First-principles data

1. Ca3PS3Sc in No. 123, light: sun, lifetime: 1, gap: HSE06, bands: semilocal: a photovoltaic cell's simulation (drift-diffusion, with HSE06's gap and AMSET on r2SCAN's bands) photovoltaic efficiency η in sunlight 5.4 %, V_oc under sunlight 0.22 V, J_sc/P_in under sunlight 459 mA/W, J–V curve fill factor under solar irradiation 54 %